DFT results

[DFT-r2SCAN] Pt-Al compound PtAl5 in P-3m1: lowest optical phonon at the zone centre (negative if imaginary) = 75.40 cm⁻¹
[SevenNet-l3i5 (machine-learned potential)] Mn6N in P-31m, -0.8% biaxial strain in the (0001) plane: lowest optical phonon at the zone centre (negative if imaginary) = 72.91 cm⁻¹
[DFT-PBEsol] MoRuNiAl in F-43m: lowest optical phonon at the zone centre (negative if imaginary) = 121.0 cm⁻¹
[MACE-MPA-0 (machine-learned potential)] CuAu-ordered CuInS2 in P-4m2, +1% biaxial strain in the (100) plane: lowest optical phonon at the zone centre (negative if imaginary) = 67.04 cm⁻¹
[DFT-r2SCAN] Ti-Pd compound Ti2Pd3 in C2/m: lowest optical phonon at the zone centre (negative if imaginary) = 117.7 cm⁻¹
[DFT-r2SCAN] ZnCuAgSiSe4 in I-4, +1% biaxial strain in (100), no Poisson relaxation: lowest optical phonon at the zone centre (negative if imaginary) = 48.91 cm⁻¹
[DFT-r2SCAN] HfGeO4 (hafnium germanate) in I4_1/a, uniaxially strained by +2.4% along [100]: lowest optical phonon at the zone centre (negative if imaginary) = 139.0 cm⁻¹, mean electronic relative permittivity = 4.364, long-wavelength refractive index (mean over directions) = 2.089
[MACE-MPA-0+D3(BJ) (machine-learned potential)] LiSiNO in Pmmn: lowest optical phonon at the zone centre (negative if imaginary) = 245.5 cm⁻¹